First-principles data

Task: estimate the r²SCAN with HSE06 band edges result for Pb on Bi's site in Ba2BiSbO6 (R-3).
Answer: FWHM at room temperature of the luminescence from electron capture by a centre of charge 0 0.53 eV

Task: estimate the r2SCAN meta-GGA result for BiGa₂Al(BO₃)₄ (C2).
Answer: energy above the hull (EAH) 8 meV/atom, energy of cohesion 5.93 eV atom⁻¹, calculated density 5.30 g cm⁻³ and DFT+SOC formation energy -2.383 eV atom⁻¹

Task: estimate the DFT (PBEsol) result for LaCo2As2 (I4/mmm).
Answer: ω_p for majority-spin electrons 3.1 eV, majority-spin density of states at the Fermi level 0.27 per eV per atom, EPC constant λ (majority spin) 0.45, majority-spin transport electron-phonon coupling constant 0.42, minority-spin plasma energy 2.2 eV and minority-spin DOS at E_F 0.27 per eV per atom

Q: What does r2SCAN meta-GGA give for Ti4Mo2Mn7 (R-3m)?
A: The shear modulus of elasticity is 87 GPa and the Young's modulus is 204 GPa.

Q: What does r²SCAN+U give for Ba7Cr(BO3)6 (P-1) (at 600 K)?
A: The frequency ω at which the normalized cumulative κ_L reaches 50% is 43 cm⁻¹ and the frequency ω at which the normalized cumulative κ_L reaches 90% is 142 cm⁻¹.

Task: estimate the r²SCAN+rVV10 result for BiSbTe (Pnma).
Answer: small-sphere absorption in water over the 400–700 nm range 8.8 μm²/μm³ and small-sphere absorption in water over the 700–1350 nm range 2.1 μm²/μm³

Task: estimate the r2SCAN meta-GGA result for CdSn2Se2Te (P3m1) (-1.5% biaxial strain in the (0001) plane).
Answer: lowest optical-branch frequency at the BZ center (negative for an imaginary mode) 47.12 cm⁻¹

Task: estimate the r2SCAN meta-GGA result for Cs₂YSbTe₄ (P2/m).
Answer: calculated density 5.127 g cm⁻³, average nearest-neighbour interatomic distance 3.291 angstrom, cell length a 7.919 angstrom, b-axis length 4.542 angstrom, lattice constant c 9.259 angstrom and β (conventional cell) 106.3 degrees

Task: estimate the PBE0 result for hydrogen in an interstitial position complexed with lithium incorporated on the magnesium sublattice in magnesia.
Answer: association energy (positive = bound) for (Li_Mg-Hᵢ) (q = 0) formed from Li_Mg (q = -1) + Hᵢ (q = +1) 1.24 eV and association energy (positive = bound) for (Li_Mg-Hᵢ) (q = -2) formed from Li_Mg (q = -1) + Hᵢ (q = -1) -0.31 eV

Task: estimate the r²SCAN+rVV10 result for amorphous ZrO₂-SiO₂-HfO₂ (33 mol% SiO₂ and 26 mol% HfO₂, balance ZrO₂) (remark: a learned potential made the glass).
Answer: mean Born effective charge of hafnium 4.84 e, mean Born effective charge of oxygen -2.21 e, mean Born effective charge of silicon 3.53 e and mean Born effective charge of zirconium 4.88 e

Q: What does HSE06 + spin-orbit coupling give for the interface of InP with AlSb₀.₅₆₂₅As₀.₄₃₇₅ on a (001) InP substrate?
A: The barrier height for electrons going from InP to AlSb0.5625As0.4375 is 0.611 eV, the barrier height for holes going from InP to AlSb0.5625As0.4375 is -0.516 eV, the calculated band gap E_g of InP is 1.384 eV and the calculated band gap E_g of AlSb0.5625As0.4375 is 1.480 eV.

Q: What does r2SCAN meta-GGA give for W₃RuIr₂ (P4/mmm)?
A: The average Bader charge of W is 0.80 e, the average Bader charge of Ru is -0.60 e and the average Bader charge of Ir is -0.91 e.